formula & space group & method & sum of the 0 K compliance matrix elements S11 and S12 [1/TPa] & 0 K compliance matrix element S13 [1/TPa] & 0 K compliance matrix element S33 [1/TPa] \\
\hline
SrAl2O4 & P63 & r2SCAN meta-GGA & 4.82 & -1.62 & 8.65 \\
ordered ZnSe0.75S0.25 & R3m & r2SCAN meta-GGA & 7.22 & -2.22 & 9.35 \\